First-principles data

Compound & Space group & System & Theory & Remark & Trapping energy [eV] \\
\hline
InAsSe3 & C2/m & self-trapped electron & r2SCAN+rVV10 & no self-trapped carrier was found & 0.00 \\
MgCdZn2Te4 & I-42m & self-trapped hole & r2SCAN+rVV10 & no self-trapped carrier was found & 0.00 \\